When Rb2TiMoN4 (space group I-4) is calculated with r²SCAN, the n(Rb 4p) per atom summed over filled states is 6.0, the occupied Rb 4p band center relative to the valence band maximum is -11.01 eV, the n(Ti 3d) per atom summed over filled states is 2.3, the occupied Ti 3d band center relative to the valence band maximum is -2.62 eV, the n(Mo 4d) per atom summed over filled states is 3.8 and the occupied Mo 4d band center relative to the valence band maximum is -3.76 eV.
We ran r2SCAN+rVV10 on C-terminated antiperovskite-structured Ti3AlC(001) covered by Ag(111) and found that its work of separation (WoS) is 2.03 J m-2, its W_adh (upper limit 2 × metal surface energy) is 2.03 J m-2, its Young contact angle θ_Y is 50 degrees and its metal–substrate distance is 2.25 angstrom.
When rhombohedral lanthanum silver fluoride (LaAg6F12) (space group R-3) is calculated with r²SCAN, the E above hull is 79 meV per atom, the cohesive energy of the solid is 3.54 eV per atom and the crystallographic density D_x is 5.59 g/cm3.
When triclinic B2Cl15Sc10 (space group P-1) is calculated with r²SCAN, the principal EFG component V_zz at the B site is 0.09 ×10²¹ V/m², the quadrupole asymmetry parameter for boron is 0.30, the B quadrupolar coupling magnitude is 0.091 MHz and the max. NQR freq. (B) is 0.046 MHz.
We ran r²SCAN on tetragonal intermetallic YSc2Mg3 (space group P4/mmm) and found that its total magnetic moment per atom is 0.0 Bohr magnetons per atom.
When orthorhombic intermetallic W5Mn (space group Cmmm) is calculated with r²SCAN, the magnitude of the Mn spin magnetic moment with spin-orbit coupling is 2.89 μB and the total m_s (with SOC) is 2.23 μB per formula unit.
When orthorhombic intermetallic Cu5Zn (space group Amm2) is calculated with r²SCAN, the σ_abs/V for a small spherical nanoparticle in water at λ = 400–700 nm is 22 μm²/μm³ and the σ_abs/V for a small spherical nanoparticle in water at λ = 700–1350 nm is 2.3 μm²/μm³.
When monoclinic lanthanum aluminum germanide (La2Al2Ge3) (space group C2/m) is calculated with r2SCAN, at 300 K with vibrations, the equilibrium volume at 300 K (r2SCAN + phonons) is 24.16 Å3/atom.
We ran r2SCAN shifted to the HSE06 gap on monoclinic lithium copper tin sulfide (LiCuSnS3) (space group P21/m) and found that its RI at 589 nm (vibration direction 26° from a) is 2.66, its RI at 589 nm (along b) is 2.85 and its n at 589 nm along the indicatrix axis 40° from the crystallographic c axis is 3.90.
When Ti_{Sn} in rutile stannic oxide (space group P42/mnm) is calculated with r2SCAN with HSE06 band edges, the transition level ε(+1/0) measured from the VBM is 0.35 eV and the transition level ε(+1/0) measured down from the CBM is 2.49 eV.
We ran r²SCAN on orthorhombic lanthanum niobium oxide (La3NbO7) (space group Cmcm) and found that its conduction-band effective mass is 2.00 m0.
When a film of trigonal SiO2(01-11) on PbS(110) is calculated with r2SCAN+rVV10, the closest atomic contact across the interface is 2.11 angstrom.